When SrAg3Rh4O12 (strontium silver rhodium oxide) (Im-3) is calculated with r²SCAN, the per-atom electron population of the occupied Ag(4d) states is 9.2, the silver 4d band centre (filled states only, Fermi level at zero) is -4.63 eV, the per-atom electron population of the occupied Rh(4d) states is 7.1, the rhodium 4d band centre (filled states only, Fermi level at zero) is -3.21 eV, the per-atom electron population of the occupied O(2p) states is 4.9 and the oxygen 2p band centre (filled states only, Fermi level at zero) is -4.26 eV.

We ran r2SCAN+rVV10 on YAuSnTe3 (yttrium gold tin telluride) (P21/m) and found that its nearest-neighbour bond length d(Au–Te) is 2.74 angstrom, its nearest-neighbour bond length d(Y–Te) is 3.04 angstrom and its nearest-neighbour bond length d(Sn–Te) is 3.20 angstrom.

We ran r2SCAN+U on Ba2Co2ClF7 (P21/m) (T/K = 300) and found that its 50% thermal conductivity accumulation frequency is 43 cm⁻¹ and its 90% thermal conductivity accumulation frequency is 255 cm⁻¹.

When MgCdZnHgSe4 (Pm) (2 + 2 superlattice) is calculated with r²SCAN, the average volume per atom is 27 Å³ per atom.

We ran r²SCAN on the AlN(0001)/TaAl3 interface and found that its interfacial energy is 1.85 J m⁻².

When intermetallic YCu9Sn2 (P4/mbm) is calculated with r²SCAN, the absorption cross section per unit volume of a small sphere in water from 400 to 700 nm is 15 μm²/μm³ and the absorption cross section per unit volume of a small sphere in water from 700 to 1350 nm is 3.7 μm²/μm³.

When Ho6OsO12 (holmium osmium oxide) (R-3) is calculated with r²SCAN, the ΔEf is -3.4 eV per atom.

When Th3P4 (thorium(IV) phosphide) (I-43d) is calculated with HSE06 with spin–orbit coupling, the number density of carriers of each sign without doping at 300 K is 5.5e+14 per cm³, the number density of carriers of each sign without doping at 600 K is 3.7e+17 per cm³ and the number density of carriers of each sign without doping at 900 K is 4.5e+18 per cm³.

When LiInGeO4 (Pnma) is calculated with r²SCAN, the average Bader volume of Li is 3.2 Å^3, the average Bader volume of In is 11.8 Å^3, the average Bader volume of Ge is 7.9 Å^3 and the average Bader volume of O is 14.7 Å^3.

When a statistically disordered mixed crystal of LaVxAs1−xO4 (x = 0.75) (P21/c) is calculated with r²SCAN, the average volume per atom is 14 Å³ per atom.

We ran r²SCAN on intermetallic Ba2Au4Zn3In (P-4m2) and found that its real dielectric function ε1(633 nm) is -9.4 and its optical dielectric constant (imaginary part, 633 nm) is 18.

We ran r²SCAN on MnFe4Si3 (manganese iron silicide) (Im-3m) and found that its bulk modulus B is 268 GPa.

When the (100) surface of HoPdAs (Pnma) (ending in Ho over Pd) is calculated with r²SCAN, the workfunction is 2.6 eV.

We ran r2SCAN+rVV10 on tetragonal Ti5Si4(100) on a rhombohedral NaErS2(0001) substrate and found that its shortest nearest-neighbor distance across the interface is 2.61 angstrom and its interface dipole potential is 2.71 eV.

When TiGeSe3 (P-1) is calculated with r2SCAN+rVV10, the C11 is 116 GPa, the C12 is 32.5 GPa, the C13 is 12.8 GPa, the C22 is 113 GPa, the C23 is 13.1 GPa and the C33 is 36.5 GPa.

When CsNdCdTe3 (cesium neodymium cadmium telluride) (Cmcm) is calculated with r2SCAN+rVV10, the bulk-to-shear modulus ratio is 1.58, the longitudinal wave velocity is 2.61 km s⁻¹, the transverse sound velocity is 1.53 km s⁻¹, the Debye sound velocity vD is 1.69 km s⁻¹, the θ_Debye is 150 K and the κph,min is 0.28 W m-1 K-1.

We ran r²SCAN on Lu3BiSe2 (P-3m1) and found that its nearest-neighbour bond length d(Lu–Se) is 2.84 angstrom and its nearest-neighbour bond length d(Lu–Bi) is 3.04 angstrom.

We ran r²SCAN on intermetallic Rh2Cd5 (Pbam) and found that its ħω_p (intraband, unscreened) is 4.06 eV, its smallest eigenvalue of the unscreened plasma frequency tensor is 2.69 eV, its lowest plasmon frequency is 10.47 eV, its −ε′/ε″ (633 nm) is 0.04, its total solar absorptance of an opaque surface is 46 % and its visible light transmittance of a 10 nm film is 36 %.

We ran HSE06 on a nearest-neighbor O_{N}–V_{Ga} pair in hexagonal gallium nitride and found that its (0/+) level relative to the valence band maximum is 0.85 eV, its (0/+) level's depth below the conduction band minimum is 2.35 eV, its (−/0) level relative to the valence band maximum is 1.43 eV, its (−/0) level's depth below the conduction band minimum is 1.77 eV, its (2−/−) level relative to the valence band maximum is 1.84 eV and its (2−/−) level's depth below the conduction band minimum is 1.35 eV.

We ran HSE06 with spin–orbit coupling on holes in KAlMo2O8 (potassium aluminum molybdate) (P-3m1) and found that its S at carrier concentration 1e+18 cm⁻³ and T = 900 K is 825 uV/K, its S at carrier concentration 1e+19 cm⁻³ and T = 900 K is 627 uV/K, its S at carrier concentration 1e+20 cm⁻³ and T = 900 K is 429 uV/K and its S at carrier concentration 1e+21 cm⁻³ and T = 900 K is 238 uV/K.

We ran GGA-PBEsol on Sr2PtO4 (strontium platinum oxide) (Cmmm) and found that its ΔEf is -2.0 eV per atom.

When F_{S} in SrS2 (strontium disulfide) (I4/mcm) is calculated with r2SCAN with HSE06 band edges (remark: further charges may be stable), the zero-phonon line energy E_ZPL for capture of an electron by the defect with charge 0 is 2.04 eV, the reorganisation energy λ for electron capture by a centre of charge 0 is 0.67 eV, the mean phonon energy of the q → q − 1 electron-capture transition with q = 0 is 26 meV, the Huang–Rhys factor (lower bound) for electron capture in the 0 charge state is 25.8, the classical CC-diagram barrier to nonradiative electron trapping by a defect of charge 0 is 0.71 eV and the PL peak position for radiative electron capture by the 0 charge state is 1.37 eV.

We ran r²SCAN on HgBeSe2 (I-42d) (temperature: 300, carriers: holes, doping: 19) and found that its ħω_po is 16 meV and its longitudinal elastic constant cl (input to AMSET) is 103 GPa.

We ran r²SCAN on SrAlO(BO3) (Pccn) and found that its ν of the strongest IR band is 1270 cm⁻¹, its intensity of the strongest IR band is 958 km/mol, its total intensity of the IR-active modes is 4782 km/mol and its maximum polar-mode LO frequency ωLO is 1411 cm⁻¹.